AlBN₂ [No. 160] (ε_biax = -3% in the (112̄0) plane) was studied in DFT (PBE), where its calculated minimum vertical band gap equals 3.876 eV. Within DFT (PBE), Cs₂PbGeBr₆ [No. 87] is found to have a hole eff. mass (directional harmonic avg.) of 0.158 mₑ. InAlNSb [No. 156] was studied in PET-OMat-S (machine-learned potential), where its lowest ω_opt(Γ) (< 0 if imaginary) equals 57.87 cm^-1. Within DFT (r2SCAN), BaHfN₂ [No. 129] is found to have a volume of 18 Å3/atom. Li3WO4 [P-1] was studied in r²SCAN+U, where its density ρ equals 6.19 g/cm^3 and its ΔE vs. competing phases equals 51 meV per atom. WMoGe₂Si₂ [No. 99] was studied in DFT-LDA, where its volume equals 14 Å3/atom. ScIn₃O₆ [No. 146] (uniaxial [112̄0] strain of -1%) was studied in DFT (PBEsol) (remark: doubtful), where its hole eff. mass (directional harmonic avg.) equals 1.905 mₑ. A sheet of α-SnSe [Pnma] (1 layer) was studied in rev-vdW-DF2 (remark: doubtful), where its energy of cleavage equals 0.5 J m-2. Within phonons alone in PBEsol, at 300 K, BaMg₂Ag₄Si₂ [No. 123] is found to have an electron mean free path at 300 K of 11.6 nm. NaCl-type strontium monosulfide was studied in HSE06@PBE, where its calculated minimum vertical band gap equals 3.997 eV. Measurements on it find a smallest direct gap of 4.83 eV (NaCl type, single crystal, 2 K, direct gap at X point). Within r²SCAN with independent particles and HSE06's gap, Sb4O5 [I-4m2] is found to have an ion-clamped dielectric constant within the independent-particle approximation (IPA) of 4.59, an Abbe number of 11.0, a spread in the absorption edge across light polarizations of 0.15 eV, a theoretical maximum solar cell efficiency for a film 500 nm thick of 3.0 % and an absorption coefficient at 589 nm of 0.00 per μm. Within DFT (PBE), SrMoS₄ [No. 88] is found to have a CBM effective mass of 0.85 mₑ.